HSEsol run on Mg₂₃SnTe₁₈S₆ (Amm2) finished: unit cell volume (96 atoms) = 2904 Å³
PET-MAD-S 1.6 (machine-learned potential) run on AgIn₃As₂S₂ (P4̄m2) finished: unit cell volume = 211.9 Å³, number of formula units Z = 1, volume per atom = 26.48 Å³
r2SCAN+D3(BJ) run on V2Zr2Se7Te (Pm) finished: unit cell volume = 281.6 Å³, number of formula units Z = 1
r²SCAN run on Tc₂Al₂GeSi (C2) finished: cell volume V = 164.6 Å³, number of formula units Z = 2
r2SCAN+D3(BJ) run on ZrTiS4 (P-1) finished: volume of the conventional unit cell = 125.6 Å³, number of atoms in the cell = 6, volume per atom = 20.94 Å³
PET-OMat-S (machine-learned potential) run on In₂PAs (P3m1) finished: unit cell volume = 336.3 Å³, number of formula units Z = 3
GFN1-xTB (tight binding) run on In6AlGa3P10 (Pm) finished: volume of the conventional unit cell (20 atoms) = 489.9 Å³
r²SCAN run on CaCu(CO₃)₂ (P1̄) finished: conventional cell volume (Z = 1) = 108.3 Å³
rVV10 run on K₂PdSe₁₀ (Pbam) finished: cell volume (52 atoms) = 1542 Å³, volume per atom = 29.66 Å³
GFN1-xTB (tight binding) run on InGaN₂ (R3m) finished: unit cell volume (hexagonal axes) = 179.3 Å³, number of formula units Z = 3
SevenNet-l3i5 (machine-learned potential) run on TaAs (Fm-3m) finished: volume of the conventional unit cell (8 atoms) = 144.0 Å³
r2SCAN+U run on AgCuMnF₆ (P4₂nm) finished: cell volume = 230.8 Å³, number of formula units Z = 2
PET-OMAD-S (machine-learned potential) run on Ni3Pd3Sn2 (P21/m) finished: volume of the unit cell = 226.6 Å³, number of atoms in the cell = 16
r2SCAN+rVV10 run on La₄Si₂AsO₈Cl (P2₁/m) finished: cell volume = 511.0 Å³, number of formula units Z = 2
MEAM (force field) run on Co₃Cu₂ (Immm) finished: cell volume V = 114.5 Å³, number of formula units Z = 2, volume per atom = 11.45 Å³
LAK run on kamiokite (Fe₂Mo₃O₈) finished: volume of the conventional unit cell (Z = 2) = 293.3 Å³
PET-MAD-S 1.6 (machine-learned potential) run on Al₃P₂As (P3m1) finished: unit cell volume = 127.8 Å³, number of atoms in the cell = 6
HSE06+D3 run on CsTlO2 (R-3m) finished: unit cell volume (hexagonal axes, 12 atoms) = 208.9 Å³, volume per atom = 17.41 Å³
HSE run on Ta₅W (Cmmm) finished: unit-cell volume = 212.2 Å³, number of formula units Z = 2
r2SCAN+U run on Ba5Co4MnO14 (P21) finished: cell volume V = 664.3 Å³, number of atoms in the cell = 48
r²SCAN run on GeV3C3Sn (Pmm2) finished: unit cell volume = 116.5 Å³, number of formula units Z = 1
PET-OMat-S (machine-learned potential) run on Hg₅S₂SeTe₂ (C2/m) finished: unit cell volume = 514.4 Å³, number of formula units Z = 2
r²SCAN run on KZr₃N₄ (R3̄m) finished: conventional cell volume (hexagonal axes) = 328.1 Å³, number of atoms in the cell = 24, volume per atom = 13.67 Å³
HSE run on Sc₆GeS₅ (C2/m) finished: unit-cell volume (Z = 2) = 433.6 Å³, volume per atom = 18.07 Å³
revTPSS run on ordered Zn₀.₅Hg₀.₅Se₀.₅Te₀.₅ (Pmm2) finished: unit cell volume = 114.2 Å³, number of atoms in the cell = 4
GGA-PBE run on Pt₃TlGa₂ (P6/mmm) finished: conventional cell volume = 111.7 Å³, number of atoms in the cell = 6
r²SCAN run on Li₃Sc₃Ni₂Pb₃ (P3m1) finished: unit cell volume = 194.5 Å³, number of formula units Z = 1, volume per atom = 17.68 Å³
DFT-LDA run on CaGe2 (P63mc) finished: unit cell volume = 133.9 Å³, number of formula units Z = 2
GGA-PBEsol run on SrEu₃Mg₄ (P4/mmm) finished: unit cell volume = 254.3 Å³, number of formula units Z = 1, volume per atom = 31.79 Å³
HSE run on LaCoAs (I4₁md) finished: volume of the conventional unit cell = 259.7 Å³, number of formula units Z = 4
r²SCAN run on CaFe₆Al₆ (Immm) finished: unit-cell volume (26 atoms) = 369.5 Å³
GGA-PBEsol run on ordered CuI₀.₂₅Cl₀.₇₅ (P4̄3m) finished: unit-cell volume (8 atoms) = 162.8 Å³